Simulation summary

Task: estimate the r²SCAN result for Y4Pd2Zn5 in P2/m.
Answer: 4d-projected electron count per Y site in the occupied bands 2.4, E_F-referenced center of mass of the occupied Y 4d partial DOS -2.03 eV, 4d-projected electron count per Pd site in the occupied bands 9.3, E_F-referenced center of mass of the occupied Pd 4d partial DOS -3.63 eV, 3d-projected electron count per Zn site in the occupied bands 10 and E_F-referenced center of mass of the occupied Zn 3d partial DOS -7.27 eV

Task: estimate the HSE result for Li₄PdYb in F4̄3m.
Answer: atomic volume 19.0 Å³ per atom